DFT results

V₃WZr₂ (space group R3̄m) was studied in r²SCAN, where its resistivity × MFP, worst axis equals 10.7 ×10⁻¹⁶ Ω m² and its transport spin polarisation equals 4 %.